Computed values

Compound; Symmetry; Method; Largest longitudinal piezoelectric stress coefficient [C/m²]; Largest longitudinal piezoelectric strain coefficient [pC/N]; Largest longitudinal piezoelectric voltage coefficient [mV m/N]; Largest piezoelectric shear coefficient [pC/N]; Hydrostatic piezoelectric coefficient [pC/N]; Largest coupling of a longitudinal thickness vibration [%]
Cd5OS4; Cmc21; r2SCAN+rVV10; 0.68; 15.7; 150.5; 25.8; 0.6; 5.1